Calculated properties

| compound | symmetry | functional | formation energy [eV/atom] |
|---|---|---|---|
| TiPO3F3 | P-1 | r2SCAN+rVV10 | -3.07 |